Calculated properties

| Crystal | Symmetry | Case | Method | Remark | Result |
|---|---|---|---|---|---|
| melt-quenched amorphous O0.6364La0.1818Si0.1818 | - | interstitial Mg atom (Mg_i), mean over sites | DFT (r2SCAN) | the same calculation in HSE06 failed its lab check; a learned potential made the glass | transition level above valence band (+2/+1) 3.91 eV; transition level above valence band (+1/0) 3.74 eV; transition level above valence band (+2/0) 3.83 eV |
| PbTi2O6 | C2/m | N on O's site, site 4i at 0.35 0 0.89 | hybrid DFT (HSE06) | - | transition level above valence band (+3/+2) 1.21 eV; transition level below conduction band (+3/+2) 1.02 eV |
| SrBe3O4 | P-62c | Sr interstitial (Sr_i) | hybrid DFT (HSE06) | further charges may be stable | transition level above valence band (+2/+1) 4.24 eV; transition level below conduction band (+2/+1) 1.49 eV; transition level above valence band (+1/0) 5.19 eV; transition level below conduction band (+1/0) 0.54 eV |
| AgCd2GaS4 | Pmn21 | Ag vacancy | DD-RSH-CAM | further charges may be stable | transition level above valence band (+1/-1) 0.65 eV; transition level below conduction band (+1/-1) 2.17 eV |
| theta-aluminium oxide | C2/m | vacancy–Si defect pair (V_Al–Si_Al) | hybrid DFT (HSE06) | the host may rearrange around Si_Al–v_Al(-1) | transition level above valence band (-1/-2) 1.96 eV; transition level below conduction band (-1/-2) 4.61 eV |
| CuAu-ordered copper indium sulfide | P-4m2 | Sn dopant on an In site (Sn_In) | r2SCAN with HSE06 band edges | - | transition level above valence band (+1/0) 1.10 eV; transition level below conduction band (+1/0) 0.02 eV |
| InAl2Sb3 | Cc | Sb interstitial (Sb_i) | hybrid DFT (HSE06) | further charges may be stable | transition level above valence band (0/-1) 0.74 eV; transition level below conduction band (0/-1) 0.87 eV |
| schafarzikite-type MgSb2O4 | - | interstitial H atom (H_i) | hybrid DFT (HSE06) | - | transition level above valence band (+1/-1) 2.83 eV; transition level below conduction band (+1/-1) 0.59 eV |
| indium(III) bromide (InBr3) | R-3 | Zn dopant on an In site (Zn_In) | r2SCAN+rVV10 with HSE06 band edges | - | transition level above valence band (+1/0) 0.68 eV; transition level below conduction band (+1/0) 3.12 eV; transition level above valence band (0/-1) 0.92 eV; transition level below conduction band (0/-1) 2.88 eV |
| BaCu2GeS4 | P3121 | antisite Ge on the Cu sublattice (Ge_Cu) | hybrid DFT (HSE06) | - | transition level above valence band (+1/0) 1.53 eV; transition level below conduction band (+1/0) 0.86 eV; transition level above valence band (0/-1) 2.23 eV; transition level below conduction band (0/-1) 0.16 eV |
| SrCa3Hf4O12 | Pm | Li dopant on a Sr site (Li_Sr) | r2SCAN with HSE06 band edges | further charges may be stable | transition level above valence band (0/-1) 0.92 eV; transition level below conduction band (0/-1) 5.16 eV |
| Cu2HgIn2S5 | Cm | Li dopant on a Hg site (Li_Hg) | r2SCAN with HSE06 band edges | - | transition level above valence band (0/-1) 0.41 eV; transition level below conduction band (0/-1) 0.33 eV |
| α-zinc pyrovanadate | C2/c | antisite Zn on the vanadium sublattice (Zn_V) | r2SCAN with HSE06 band edges | further charges may be stable | transition level above valence band (+2/+1) 1.56 eV; transition level below conduction band (+2/+1) 2.48 eV; transition level above valence band (+1/0) 1.75 eV; transition level below conduction band (+1/0) 2.28 eV; transition level above valence band (0/-2) 2.16 eV; transition level below conduction band (0/-2) 1.87 eV |
| aluminum nitride (AlN) | P42/mnm | Be dopant on an Al site (Be_Al) | hybrid DFT (HSE06) | further charges may be stable | transition level above valence band (0/-1) 1.19 eV; transition level below conduction band (0/-1) 4.01 eV |
| AgHg2AlS4 | I-42m | Ag monovacancy (V_Ag) | DD-RSH-CAM | further charges may be stable | transition level above valence band (+1/-1) 0.69 eV; transition level below conduction band (+1/-1) 1.30 eV |
| InAl3As4 | P-43m | antisite As on the In sublattice (As_In) | hybrid DFT (HSE06) | - | transition level above valence band (+2/+1) 0.71 eV; transition level below conduction band (+2/+1) 1.47 eV; transition level above valence band (+1/0) 1.12 eV; transition level below conduction band (+1/0) 1.06 eV; transition level above valence band (0/-1) 2.15 eV; transition level below conduction band (0/-1) 0.03 eV |